Calculated properties

- Th2CaCN2 (space group P-3m1): DFT-r2SCAN conventional cell volume (6 atoms) 106.6 Å³, volume per atom 17.77 Å³
- GaAl2PAs2 (space group Imm2): GFN1-xTB (tight binding) conventional cell volume 264.8 Å³, number of atoms in the cell 12